{"compound": "K₃Pa₃PuTe₈ (potassium protactinium plutonium telluride)", "space_group": "No. 166", "method": "r²SCAN+rVV10", "hull distance [meV per atom]": 30, "E_coh [eV per atom]": 4.34, "DOS at the Fermi level [per eV per atom]": 0.62, "Sommerfeld parameter γ from the bare DOS at EF [mJ/(mol K²)]": 21.8, "crystallographic density Dx [g/cc]": 6.07, "ΔHf (incl. SOC) [eV per atom]": -1.186}
{"compound": "YAu₈ intermetallic", "space_group": "No. 139", "method": "DFT (r2SCAN)", "hull distance [meV per atom]": 62, "E_coh [eV per atom]": 3.79, "DOS at the Fermi level [per eV per atom]": 0.34, "Sommerfeld parameter γ from the bare DOS at EF [mJ/(mol K²)]": 7.20, "crystallographic density Dx [g/cc]": 16.55, "ΔHf (incl. SOC) [eV per atom]": -0.286}